We ran OFR2 on CoPt2Cu3 (Pmmm) and found that its volume of the unit cell is 75.74 Å³, its number of atoms in the cell is 6 and its volume per atom is 12.62 Å³.

We ran rMS-RPBEl on Y$_{3}$SbTe$_{2}$ (P$\bar{3}$m1, #164) and found that its volume of the unit cell is 177.6 Å³ and its number of formula units Z is 1.